DFT results

Nb2IrB2 (space group No. 127) / DFT-r2SCAN / field gradient Vzz (Nb) 4.00 ×10²¹ V/m² / field gradient's asymmetry (Nb) 0.31 / quadrupole coupling size (Nb) 31.0 MHz / highest NQR line (Nb) 5.12 MHz